DFT results

formula  symmetry  system  method  result
orthorhombic AlCuHg2Te4  Pmn2_1, #31  -  r2SCAN+rVV10  elastic constant (C44) 15.3 GPa; elastic constant (C55) 15.1 GPa; elastic constant (C66) 16.6 GPa
monoclinic OSb2Se2  C2/m, #12  at 300 K  r2SCAN+rVV10  median speed (heat carriers along the worst direction) 1.1 km/s; median lifetime (heat carriers along the worst direction) 23 ps
monoclinic C3H6N10O  P2_1/c, #14  -  r2SCAN+rVV10  mean Bader charge (C) 1.53 e; mean Bader charge (H) 0.51 e; mean Bader charge (O) -0.65 e; mean Bader charge (N) -0.70 e
cubic FeSnV6  Pm-3, #200  119Sn Mössbauer spectrum  r2SCAN meta-GGA  isomer shift against CaSnO3 or SnO2 (Sn) 1.51 mm/s; quadrupole splitting (Sn) -0.11 mm/s; field gradient Vzz (Sn) 1.22 ×10²¹ V/m²; field gradient's asymmetry (Sn) 0.89
orthorhombic In4Ni2SrY  Amm2, #38  -  r2SCAN meta-GGA  plasma frequency 3.73 eV; rms Fermi velocity 4.87 ×10⁵ m/s; resistivity times mean free path 18.4 ×10⁻¹⁶ Ω m²; lowest plasma frequency 3.46 eV; highest plasma frequency 4.19 eV; resistivity times mean free path along best axis 14.7 ×10⁻¹⁶ Ω m²
beta-GaNaO2  -  at 600 K  r2SCAN meta-GGA  median free path (heat carriers) 22 nm; median speed (heat carriers) 2.9 km/s; median lifetime (heat carriers) 6.7 ps
trigonal CCa2F2N2  P-3m1, #164  -  r2SCAN meta-GGA  vibrational free energy (50 K) 79 meV/atom; vibrational free energy (100 K) 78 meV/atom; vibrational free energy (200 K) 69 meV/atom; vibrational free energy (298 K) 52 meV/atom; vibrational free energy (600 K) -34 meV/atom; vibrational free energy (1000 K) -202 meV/atom
hexagonal CaGa6Pd4  P-6m2, #187  -  r2SCAN meta-GGA  elastic constant (C11) 143 GPa; elastic constant (C12) 94.4 GPa; elastic constant (C13) 94.0 GPa; elastic constant (C33) 150 GPa; elastic constant (C44) 31.8 GPa